r2SCAN meta-GGA run on orthorhombic Ag₃Sn(001) (remark: on (001), nearest to Ag and Sn) finished: DFT-r2SCAN reaction barrier for CO₂ dissociation from the adsorbed molecular precursor = 2.17 eV, dissociative adsorption barrier of gas-phase CO₂ (r2SCAN) = 2.046 eV, r2SCAN energy of CO₂ fragments coadsorbed on neighboring sites = 1.93 eV, ETS for CO₂ dissociation in r2SCAN = 2.05 eV